CaPtAuAl2 [P4/nmm, no. 129] by HISS+SOC → theoretical energy gap 0.00 eV
Ti3Pt2NiGe3 [P3m1] by DFT-PBEsol → formation enthalpy -0.83 eV atom⁻¹
TiNiSi4 [R-3m, no. 166], +0.75% uniaxial strain along [11-20] by DFT-PBEsol → mean density of states in a window of roughly ±0.2 eV centred on E_F 0.354 states/eV per atom, strain energy per atom 0.407 meV/atom, uniaxial normal stress (compression negative) 1.163 GPa
87R-SiC by HSE06+SOC → m_e* (lightest direction) 0.35 mₑ, conduction-band effective mass along the heaviest axis 5.8 mₑ, electron density-of-states effective mass 1.2 mₑ, N_c at 300 K 3.3e+19 cm^-3, hole effective mass 1.6 mₑ, m_h* in the lightest direction 1.3 mₑ [measured: SiC (6H, P63mc): hole mass = 1 m_e (p-type, Hall measurements); SiC (phase not stated): electron mass = 0.6 m_e]
BaAg2SiSe3S [P1, no. 1] by r2SCAN+rVV10 → conduction-band effective mass at 3° from [101] 0.17 mₑ, conduction-band effective mass at 3° from [011] 0.25 mₑ, conduction-band effective mass at 5° from [110] 0.39 mₑ
Na2AuSb [Cmcm, no. 63], Au-on-Na antisite defect (Au_Na), in the growth that favours it most by r2SCAN+rVV10 with HSE06 band edges → formation energy with the Fermi level at midgap 0.56 eV
green phase BaDy2CuO5 by r2SCAN+U → shortest Cu–O distance 1.98 Å, shortest Dy–O distance 2.27 Å, shortest Ba–O distance 2.61 Å
CeMoO4Cl [Pc, no. 7], on the r2SCAN+U structure by HISS → theoretical energy gap 3.88 eV
RhNiCuZn [F-43m, no. 216] by r2SCAN+rVV10 → formation enthalpy -0.10 eV atom⁻¹
CsRbHgF6 [P3m1, no. 156] by DFT-r2SCAN → electron density-of-states effective mass 17 mₑ, N_c at 300 K 1.7e+21 cm^-3, E(next same-spin CB) − E(lowest CB) 0.03 eV, hole effective mass 23 mₑ, valence-band density-of-states effective mass 18 mₑ, N_v at 300 K 1.9e+21 cm^-3
CuAu-ordered GaAlAs2, As-on-Ga antisite defect (As_Ga) by DD-RSH-CAM → zero-phonon line for electron capture in charge state +1 1.01 eV, reorganisation energy λ for electron capture by a centre of charge +1 0.16 eV, mean phonon energy ħω for electron capture at q = +1 31 meV, lower limit on the Huang–Rhys factor for electron capture by a center of charge +1 5.1, classical CC-diagram barrier to nonradiative electron trapping by a defect of charge +1 1.16 eV, photoluminescence peak energy for radiative recombination of a conduction-band electron with the defect in charge state +1 0.85 eV
Ba2Ir3O10 [C2/m, no. 12] by DFT-r2SCAN → rigidity modulus 64.6 GPa, Young's modulus 166 GPa, ν 0.29, density ρ 8.59 g cm⁻³, bulk modulus of elasticity 129 GPa, universal anisotropy index A^U 0.25
Al2O3(0001) [R-3c] on a Ru(0001) [P63/mmc] substrate by r2SCAN+rVV10 (remark: this method missed its lab check) → out-of-plane electronic dielectric constant of the film 3.09
Gd2Ru3Ge5 [Ibam, no. 72] by DFT-r2SCAN (remark: metallic, and in good metals electrons carry most of the heat) → bulk-to-shear modulus ratio 1.94, longitudinal sound velocity v_L 5.19 km/s, transverse acoustic velocity 2.87 km/s, mean sound velocity v_m 3.20 km/s, Debye characteristic temperature 365 K, minimum lattice thermal conductivity 0.90 W m-1 K-1
KDyO2 [R-3m, no. 166] by DFT-PBEsol → density ρ 6.149 g cm⁻³, average nearest-neighbour interatomic distance 2.414 Å, lattice constant a 3.440 Å, length of lattice vector c 18.46 Å, mean distance d_avg of the 6 nearest atoms from the K site 2.766 Å [measured: density = 6.01 g/cm³ (α-NaFeO2 type, X-ray density), a = 3.47, c = 18.57 Å (α-NaFeO2 type, X-ray powder diffraction)]
vulcanite CuTe [Pmmn, no. 59] by r2SCAN+rVV10 → absorption cross section per unit volume of a small sphere in water from 400 to 700 nm 19 μm²/μm³, absorption cross section per unit volume of a small sphere in water from 700 to 1350 nm 9.0 μm²/μm³